Simulation summary

revPBE+D3 run on Ag3CuS2 in #141 finished: volume of the unit cell = 806.9 Å³, number of formula units Z = 8, volume per atom = 16.81 Å³
PET-OMat-S (machine-learned potential) run on cobalt diantimonide in #205 finished: cell volume V = 243.7 Å³, number of atoms in the cell = 12, volume per atom = 20.31 Å³
r2SCAN+rVV10 run on Al8Cr7Se20 in #160 finished: volume of the unit cell (hexagonal axes, Z = 3) = 2376 Å³, volume per atom = 22.63 Å³
MACE-MPA-0 (machine-learned potential) run on infinite-layer YNiO2 finished: unit cell volume (Z = 1) = 47.83 Å³
SCAN+rVV10 run on Sr2Au3Ga in #25 finished: unit cell volume = 146.4 Å³, number of atoms in the cell = 6
r²SCAN run on BiMg2IrO8 in #65 finished: unit cell volume = 277.9 Å³, number of formula units Z = 2
r²SCAN run on CaAs2Se4 in #14 finished: volume of the unit cell = 416.4 Å³, number of formula units Z = 2
r²SCAN run on TlPt2S3 in #164 finished: conventional cell volume (Z = 2) = 268.1 Å³
PET-OMAD-S (machine-learned potential) run on PNbAs2I2 in #44 finished: unit cell volume = 633.1 Å³, number of atoms in the cell = 24
GGA-PBEsol run on La2Co2Si in #166 finished: unit cell volume (hexagonal axes) = 339.3 Å³, number of atoms in the cell = 15, volume per atom = 22.62 Å³
r²SCAN run on Ca2FeN2 in #12 (remark: not the ground state) finished: cell volume V (Z = 4) = 304.0 Å³
PET-MAD-S 1.6 (machine-learned potential) run on MgScTe2I in #119 finished: unit cell volume (Z = 2) = 350.0 Å³, volume per atom = 35.00 Å³
GGA-PBEsol run on Cs2AgRhCl6 in #225 finished: unit-cell volume = 1003 Å³, number of atoms in the cell = 40
SevenNet-l3i5 (machine-learned potential) run on TiW in #65 finished: volume of the conventional unit cell (Z = 2) = 64.87 Å³
PET-OMat-S (machine-learned potential) run on Pb5SSe4 in I4/m finished: unit-cell volume = 588.7 Å³, number of formula units Z = 2, volume per atom = 29.43 Å³
LAK run on cubic caesium lead bromide finished: unit cell volume (Z = 1) = 213.1 Å³
r²SCAN run on Ba5Se2S2Te in #8 finished: unit cell volume = 734.3 Å³, number of formula units Z = 2
HSE run on Pb2SiGe3 in #44 finished: cell volume = 336.2 Å³, number of formula units Z = 2
r2SCAN+rVV10 run on Tl2PdHg2Cl8 in #12 finished: volume of the unit cell (Z = 2) = 678.5 Å³
HSE run on Li2MgSiSe4 in #82 finished: conventional cell volume = 380.5 Å³, number of atoms in the cell = 16
GGA-PBE run on CsNpO4 in #63 finished: volume of the conventional unit cell (Z = 4) = 492.5 Å³, volume per atom = 20.52 Å³
r²SCAN run on La5Pb3Sb in P63/mcm finished: cell volume = 617.8 Å³, number of formula units Z = 2
GGA-PBE run on MgZnPt6O8 in Pm-3 finished: volume of the conventional unit cell = 193.0 Å³, number of formula units Z = 1
r²SCAN run on LaZrIn2 in #47 finished: unit cell volume = 103.9 Å³, number of formula units Z = 1, volume per atom = 25.98 Å³